Calculated properties

At the r2SCAN+U level, triclinic Cr4OF11 in P-1, no. 2 shows a conventional cell volume (32 atoms) of 366.1 Å³ and a volume per atom of 11.44 Å³.

At the SevenNet-l3i5 (machine-learned potential) level, TaCo2Cu in P4/mmm shows a conventional cell volume of 49.83 Å³ and a number of formula units Z of 1.

According to HSEsol, TlLa11Mo12N36 in C2 has a unit cell volume (Z = 2) of 1873 Å³.

According to MACE-MPA-0 (machine-learned potential), monoclinic Sc5YN6 in P2/m, no. 10 has a unit cell volume of 145.3 Å³, a number of formula units Z of 1 and a volume per atom of 12.10 Å³.

At the r2SCAN+rVV10 level, tetragonal SrMoO4 (strontium molybdate(VI)) in I41/amd, no. 141 shows a cell volume of 396.4 Å³ and a number of formula units Z of 4.

According to DFT (r2SCAN), tetragonal Ho5GaS4 in I4/m, no. 87 has a unit cell volume (20 atoms) of 430.2 Å³.

At the r2SCAN+D3(BJ) level, tetragonal germanium disulphide in I-42d, no. 122 shows a volume of the unit cell (Z = 4) of 280.0 Å³.

According to GFN1-xTB (tight binding), rhombohedral In3Al2P5 in R3m, no. 160 has a volume of the unit cell (hexagonal axes) of 733.3 Å³ and a number of formula units Z of 3.